| Compound | Space group | Method | Remark | Net moment per formula unit [μB] |
|---|---|---|---|---|
| potassium lutetium chromium oxide (KLuCr<sub>2</sub>O<sub>8</sub>) | I-4 | r²SCAN | - | 0.00 |
| strontium thallium vanadium fluoride (SrTlV<sub>2</sub>F<sub>11</sub>) | I4/m | r²SCAN | - | 0.00 |
| Li2ZrN2 | P-3m1 | r²SCAN | - | 0.00 |
| copper manganese silicide (Cu<sub>2</sub>MnSi) | I4/mmm | r²SCAN | - | 3.5 |
| cadmium copper vanadium oxide (CdCuV<sub>2</sub>O<sub>7</sub>) | C2 | r²SCAN | another spin order may be lower | 1.00 |
| Y-Zr-Cu compound YZrCu<sub>2</sub> | Fm-3m | HSE | doubtful; another spin order may be lower | 1.48 |
| Y<sub>3</sub>Ni<sub>3</sub>AsP<sub>2</sub> | P-62m | GGA-PBE | - | 0.00 |
| silver aluminum telluride (AgAl<sub>5</sub>Te<sub>8</sub>) | P-42m | r²SCAN+rVV10 | - | 0.00 |
| austenitic Ni<sub>2</sub>FeGa | - | r²SCAN | - | 3.75 |
| neodymium osmium chloride (NdOsCl) | P-3m1 | vdW-DF-cx | 4f moments left out | 0.00 |
| rubidium copper manganese chloride (Rb<sub>2</sub>CuMnCl<sub>6</sub>) | P4/mbm | r²SCAN+rVV10 | the magnetic order is undecided | 4.0 |
| Sr₂MnWO₆ (strontium manganese tungsten oxide) | P2₁/c | HSE | - | 0.00 |